GGA-PBE predicts that Cu₃Ga (P6₃/mmc) has a conventional cell volume of 100.6 Å³ and a number of atoms in the cell of 8.